First-principles data

With PET-OMat-S (machine-learned potential), we obtain for Zr3AlO (#63) a unit-cell volume (Z = 4) of 347.0 Å³ and a volume per atom of 17.35 Å³. With BLYP, we obtain for LiMgBN2 (#119) a cell volume V (10 atoms) of 130.3 Å³. Calculations on ordered Zn3P0.5As1.5 (#166) with SevenNet-0 (machine-learned potential) yield a unit cell volume (hexagonal axes, 30 atoms) of 615.2 Å³. With r2SCAN, we obtain for LaY3Co8P8 (#123) a unit-cell volume (20 atoms) of 285.8 Å³ and a volume per atom of 14.29 Å³. Calculations on ZrGe2SiS8 (#12) with SevenNet-0 (machine-learned potential) (remark: doubtful: it relaxed to a cell whose proportions differ from the given one's by over 8%) yield a unit cell volume of 501.9 Å³ and a number of atoms in the cell of 24. Calculations on Pa9O2N14 (#147) with r2SCAN yield a volume of the unit cell (25 atoms) of 358.5 Å³. Calculations on W3Ta2MoAl2 (#6) with r2SCAN yield a volume of the conventional unit cell (8 atoms) of 127.4 Å³. With PBEsol, we obtain for MgFe2O4 (Fd-3m) (remark: not the ground state) a unit cell volume of 599.3 Å³ and a number of atoms in the cell of 56. With PBEsol, we obtain for BeCu2GeS4 (I-42m) a unit cell volume (16 atoms) of 269.3 Å³. Calculations on Ti2RuAl5 (#65) with rev-vdW-DF2 yield a conventional cell volume (Z = 2) of 243.0 Å³. With PBE+U, we obtain for Ca3CoNb2O9 (#1) a unit cell volume (15 atoms) of 189.9 Å³ and a volume per atom of 12.66 Å³. Calculations on NaGaO2 (sodium gallate) (#122) with LDA yield a volume of the conventional unit cell of 198.3 Å³ and a number of atoms in the cell of 16. With SevenNet-0 (machine-learned potential), we obtain for ZrNbMn (#74) (remark: doubtful: it relaxed to a cell whose proportions differ from the given one's by over 8%) a volume of the unit cell (Z = 4) of 207.2 Å³. With rSCAN, we obtain for AlN (Fm-3m) a volume of the conventional unit cell of 65.87 Å³ and a number of atoms in the cell of 8. Calculations on Co2NiSi6 (#139) with PBEsol yield a unit cell volume of 226.7 Å³ and a number of atoms in the cell of 18. Calculations on CaCu (Pnma) with r²SCAN+rVV10 yield a unit cell volume (8 atoms) of 185.6 Å³. With r²SCAN+rVV10, we obtain for RbKCo2Se4 (#5) a cell volume V (16 atoms) of 431.0 Å³. Calculations on BeHgS2 (#26) with r2SCAN yield a volume of the unit cell of 155.2 Å³ and a number of atoms in the cell of 8. Calculations on BaSrAu2O8 (#1) with r2SCAN yield a cell volume V of 183.8 Å³, a number of atoms in the cell of 12 and a volume per atom of 15.31 Å³. Calculations on SrNi2Al3 (#191) with r2SCAN yield a cell volume V (Z = 1) of 102.7 Å³ and a volume per atom of 17.12 Å³. With r²SCAN+D4, we obtain for LiAgSe (#166) a conventional cell volume (hexagonal axes) of 717.1 Å³, a number of formula units Z of 12 and a volume per atom of 19.92 Å³. Calculations on Ba3Cd2Sb4 (#12) with PET-OMat-S (machine-learned potential) yield a unit cell volume of 649.2 Å³ and a number of formula units Z of 2. Calculations on SrAgZn2Al (Imm2) with PBEsol yield a cell volume V (Z = 2) of 205.3 Å³ and a volume per atom of 20.53 Å³. With rev-vdW-DF2, we obtain for TiPtSe4 (P21/m) a cell volume (Z = 2) of 262.0 Å³.